Simulation summary

copper oxide CuO (P4/mbm)
functional: r2SCAN+U
unit cell volume: 81.52 Å³
number of formula units Z: 4
volume per atom: 10.19 Å³

ordered Sr1.5Ca1.5AuHg (Amm2)
functional: GGA-PBEsol
unit cell volume: 608.5 Å³
number of atoms in the cell: 20

orthorhombic GeSe
functional: rev-vdW-DF2
volume of the unit cell: 189.1 Å³
number of formula units Z: 4
volume per atom: 23.64 Å³

ordered Hg0.4Zn0.6S0.4Te0.6 (Imm2)
functional: r²SCAN
conventional cell volume: 545.2 Å³
number of atoms in the cell: 20
volume per atom: 27.26 Å³